DFT results

Q: What does DFT (r2SCAN) give for CuIrSi2 [No. 26]?
A: The unit-cell volume (Z = 2) is 110.5 Å³ and the volume per atom is 13.81 Å³.